Computed values

Within LDA, HgGeS in P3m1 (remark: doubtful: it relaxed to a cell whose proportions differ from the given one's by over 8%) is found to have a unit cell volume (3 atoms) of 59.98 Å³. Os₂ZrHfSb₂ in P4̄m2 was studied in r2SCAN, where its unit cell volume equals 126.9 Å³ and its number of formula units Z equals 1. Within PBEsol, Co₂WTi₃ in P4/mmm is found to have a unit cell volume of 81.94 Å³ and a number of formula units Z of 1. Within AM05, La₂S₂Se in Immm is found to have a unit cell volume (10 atoms) of 328.5 Å³ and a volume per atom of 32.85 Å³. LiSrTeF in P4/nmm was studied in PBEsol, where its unit cell volume (Z = 2) equals 171.3 Å³ and its volume per atom equals 21.41 Å³. Within HSE06, VGe in P213 is found to have a unit cell volume (Z = 4) of 111.7 Å³. elemental tin (Sn) in Fm3̄m was studied in r2SCAN (remark: doubtful: the k-mesh, or the interpolation on it, may be too coarse), where its unit cell volume equals 109.7 Å³ and its number of atoms in the cell equals 4. Within optB88-vdW, zinc-blende InSb in F-43m is found to have a unit cell volume (Z = 4) of 294.6 Å³. ordered Ag₂S₀.₅Te₀.₅ in R3̄m was studied in PET-MAD-S 1.6 (machine-learned potential), where its unit cell volume (hexagonal axes) equals 404.0 Å³, its number of atoms in the cell equals 18 and its volume per atom equals 22.44 Å³. K3Pu2Cl8 in Cmmm was studied in r²SCAN+rVV10, where its unit cell volume equals 700.2 Å³, its number of atoms in the cell equals 26 and its volume per atom equals 26.93 Å³. Cu₂Ag₅Li₅Se₆ in C2 was studied in r2SCAN, where its unit cell volume equals 686.2 Å³ and its number of formula units Z equals 2. AlSc₃YN₅ in Cm was studied in PBEsol, where its unit cell volume equals 226.9 Å³ and its number of atoms in the cell equals 20. antiperovskite SnCa₃O was studied in MACE-MPA-0 (machine-learned potential), where its unit cell volume (5 atoms) equals 115.5 Å³ and its volume per atom equals 23.09 Å³. Within r2SCAN, ThLi₂P₂ in P3̄m1 is found to have a unit cell volume of 103.9 Å³ and a number of atoms in the cell of 5. TaAg5 in P-62m was studied in EAM (force field), where its unit cell volume equals 104.2 Å³ and its number of atoms in the cell equals 6. Within r2SCAN, HoNa₂F₅ in C222 is found to have a unit cell volume of 451.5 Å³ and a number of atoms in the cell of 32. Within SevenNet-l3i5 (machine-learned potential), Sb4As2S3 in C2/m (remark: doubtful: it relaxed to a cell whose proportions differ from the given one's by over 8%) is found to have a unit cell volume (18 atoms) of 509.6 Å³. Within LDA, ordered GeSe₀.₇₅S₀.₂₅ in Cmc2₁ is found to have a unit cell volume (32 atoms) of 662.8 Å³. Within HSE03, Ir₂CoFe₁₃ in P4/mmm is found to have a unit cell volume (Z = 1) of 203.1 Å³. Within r2SCAN, Pt₂Zr₃N₂ in P6₃/mmc is found to have a unit cell volume (14 atoms) of 211.0 Å³. Within LDA, RhSr₂ in Fm3̄m is found to have a unit cell volume of 350.1 Å³ and a number of atoms in the cell of 12. Within r²SCAN+rVV10, SrBaSi₂N₄ in Cmc2₁ is found to have a unit cell volume of 460.2 Å³ and a number of formula units Z of 4. Within PBE, β-cristobalite silicon(IV) oxide in I4̄2d is found to have a unit cell volume (12 atoms) of 187.7 Å³. ordered Mg₀.₂Zn₀.₂Cd₀.₆S₀.₂Te₀.₈ in Cc was studied in r2SCAN, where its unit cell volume (40 atoms) equals 1249 Å³.